Computed values

MnLaBaF7 (P2_1/c, No. 14)
functional: hybrid DFT (HSE06)
volume of the unit cell (40 atoms): 594.8 Å³

CrTiO3 (R3c, No. 161)
functional: DFT (LDA)
volume of the unit cell (hexagonal axes, 30 atoms): 282.1 Å³

Mn4CsAs3 (P6_3/mmc, No. 194)
functional: r2SCAN+rVV10
volume of the unit cell (16 atoms): 373.8 Å³

beta-gallium(III) selenide (Cc, No. 9)
functional: HSE06+D3
volume of the unit cell (20 atoms): 475.0 Å³

Mo4Se6TeS (P1, No. 1)
functional: rVV10
volume of the unit cell: 268.1 Å³
number of atoms in the cell: 12

Ga4InAs5 (Imm2, No. 44)
functional: PET-OMat-S+D3(BJ) (machine-learned potential)
volume of the unit cell: 480.0 Å³
number of formula units Z: 2

NpLaLi2O2Te2 (P4mm, No. 99)
functional: DFT (r2SCAN)
volume of the unit cell: 169.0 Å³
number of atoms in the cell: 8
volume per atom: 21.12 Å³

AgCu2Sn4 (R-3m)
functional: r2SCAN+SOC
volume of the unit cell (hexagonal axes, 21 atoms): 447.9 Å³

RuHf2 (P-3m1, No. 164)
functional: DFT (PBEsol)
volume of the unit cell: 106.9 Å³
number of atoms in the cell: 6

tantalum dioxyfluoride (P4/mmm, No. 123)
functional: DFT (PBE)
volume of the unit cell (4 atoms): 61.86 Å³

RbAuH2I4 (I222)
functional: HISS
volume of the unit cell: 556.6 Å³
number of formula units Z: 2

Pm3Er (P63/mmc)
functional: DFT (PBEsol)
volume of the unit cell (Z = 2): 254.5 Å³
volume per atom: 31.81 Å³

AgZn5 (P-62m)
functional: OFR2
volume of the unit cell: 85.25 Å³
number of atoms in the cell: 6

CuSc2InN (P4/mmm)
functional: hybrid DFT (HSE06)
volume of the unit cell (5 atoms): 81.12 Å³

Co2CaN2 (I4/mcm, No. 140)
functional: HSEsol
volume of the unit cell: 263.6 Å³
number of formula units Z: 4

Co21Zr2B6 (Fm-3m, No. 225)
functional: SevenNet-0 (machine-learned potential)
volume of the unit cell (Z = 4): 1186 Å³
volume per atom: 10.22 Å³